First-principles data

Task: estimate the DFT (r2SCAN) result for Mn$_{2}$FeRh$_{9}$ (space group P4/mmm, #123).
Answer: volume of the conventional unit cell 163.6 Å³ and number of atoms in the cell 12

Task: estimate the mBEEF result for MoAl4 (space group I4/m).
Answer: volume of the conventional unit cell 149.6 Å³, number of atoms in the cell 10 and volume per atom 14.96 Å³

Q: What does DFT (r2SCAN) give for MgCuIn (space group P$\bar{6}$2m, #189)?
A: The volume of the conventional unit cell is 162.8 Å³, the number of atoms in the cell is 9 and the volume per atom is 18.09 Å³.

Q: What does DFT-PBEsol give for type-I clathrate K$_{4}$Si$_{23}$?
A: The volume of the conventional unit cell is 1081 Å³, the number of atoms in the cell is 54 and the volume per atom is 20.01 Å³.

Task: estimate the DFT (r2SCAN) result for MgAuP (space group Pnma, #62).
Answer: volume of the conventional unit cell 211.6 Å³ and number of atoms in the cell 12

Task: estimate the DFT (r2SCAN) result for NiGe$_{2}$ (space group Cmce, #64).
Answer: volume of the conventional unit cell 355.4 Å³ and number of formula units Z 8

Q: What does DFT (r2SCAN) give for Ni$_{3}$CuAl$_{3}$Si$_{5}$ (space group R3m, #160)?
A: The volume of the conventional unit cell (hexagonal axes) is 492.8 Å³ and the number of atoms in the cell is 36.

Q: What does DFT-PBEsol give for Ba3SrCu2O6 (space group C2)?
A: The volume of the conventional unit cell is 384.7 Å³ and the number of atoms in the cell is 24.